| Formula | Symmetry | Method | Remark | Result |
|---|---|---|---|---|
| BiAsS3 | P212121 | r2SCAN+rVV10 | - | unit cell volume 486.4 Å³; number of atoms in the cell 20 |
| WSi5C6 | P3m1 | r2SCAN | - | conventional cell volume (Z = 1) 129.2 Å³ |
| SrZrZn4Sb4 | P2/m | PET-OMat-S (machine-learned potential) | - | cell volume V 255.3 Å³; number of formula units Z 1; volume per atom 25.53 Å³ |
| SrSn3S4 | Pm | r2SCAN+rVV10 | - | unit-cell volume 199.1 Å³; number of atoms in the cell 8; volume per atom 24.89 Å³ |
| KNa11BiNb3O16 | Cm | r2SCAN | - | cell volume 819.8 Å³; number of atoms in the cell 64 |
| HfZr3C4 | Cmmm | r2SCAN | - | cell volume V 206.8 Å³; number of atoms in the cell 16; volume per atom 12.93 Å³ |
| NaGaSe2 | P-3m1 | HSE06 | - | unit cell volume 86.38 Å³; number of formula units Z 1 |
| Pb3S2Se | P2/m | PBEsol | - | cell volume V (Z = 2) 318.0 Å³ |
| La3TaO7 | Cmmm | SevenNet-l3i5 (machine-learned potential) | - | volume of the unit cell (22 atoms) 343.0 Å³ |
| huntite-type gadolinium iron borate | - | PBE+U | - | volume of the unit cell (hexagonal axes) 622.8 Å³; number of atoms in the cell 60 |
| Na3YSc2S6 | C2/m | r2SCAN | - | cell volume V (Z = 2) 503.3 Å³ |
| rock-salt yttrium bismuthide | - | vdW-DF-cx | - | cell volume V (8 atoms) 244.6 Å³ |
| calcium hexaboride | Pm-3m | LDA | - | unit-cell volume (Z = 1) 68.52 Å³; volume per atom 9.789 Å³ |
| Li2BaSrH6 | P4/mmm | PBEsol | - | unit cell volume 115.0 Å³; number of formula units Z 1; volume per atom 11.50 Å³ |
| KInO | C2/m | r2SCAN+rVV10 | - | unit-cell volume (Z = 4) 266.6 Å³ |
| RbNbSe2S | Cmc21 | r2SCAN+rVV10 | - | unit cell volume 549.2 Å³; number of formula units Z 4 |
| TiNbMoCu | F-43m | SCAN | - | conventional cell volume 247.6 Å³; number of formula units Z 4; volume per atom 15.48 Å³ |
| Al4SnBi2Te | I-42m | r2SCAN+rVV10 | - | cell volume V 494.9 Å³; number of atoms in the cell 16; volume per atom 30.93 Å³ |
| CdSn4SeTe4 | I4mm | r2SCAN | - | unit cell volume 610.7 Å³; number of formula units Z 2 |
| YHf2Al4 | I4/mmm | r2SCAN | - | unit cell volume 280.9 Å³; number of atoms in the cell 14; volume per atom 20.06 Å³ |
| B2 ruthenium aluminide | Pm-3m | r2SCAN | - | unit cell volume 26.51 Å³; number of formula units Z 1; volume per atom 13.26 Å³ |
| Rb2SCl4Br2 | I4/mmm | HSE06 | - | volume of the unit cell 541.0 Å³; number of atoms in the cell 18 |
| SnGe3O8 | Immm | SevenNet-l3i5 (machine-learned potential) | - | conventional cell volume 251.2 Å³; number of atoms in the cell 24; volume per atom 10.47 Å³ |
| Mg3In12Bi | P4/mmm | r2SCAN | - | volume of the unit cell (16 atoms) 404.2 Å³ |
| cesium chloroplatinate | Fm-3m | PBEsol | - | cell volume (36 atoms) 1061 Å³; volume per atom 29.48 Å³ |
| La5Ni2Ga2Si4ClF | R3m | r2SCAN+rVV10 | - | unit-cell volume (hexagonal axes, Z = 3) 978.3 Å³ |
| LuZrF7 | P21 | r2SCAN | - | volume of the unit cell (18 atoms) 269.8 Å³; volume per atom 14.99 Å³ |
| BaGeF6 | Fm-3m | SCAN+rVV10 | - | cell volume (Z = 4) 666.5 Å³; volume per atom 20.83 Å³ |
| Mn2NbB4 | Immm | PET-OMat-S (machine-learned potential) | - | unit cell volume (14 atoms) 124.0 Å³ |
| CaGaGeH | P3m1 | r2SCAN | - | cell volume (Z = 1) 69.84 Å³; volume per atom 17.46 Å³ |
| CrSnO3 | R3 | PET-OMat-S (machine-learned potential) | not the ground state | unit cell volume (hexagonal axes, 30 atoms) 363.3 Å³ |
| Hf3WSe5Te3 | P3m1 | rVV10 | - | unit cell volume (12 atoms) 318.1 Å³ |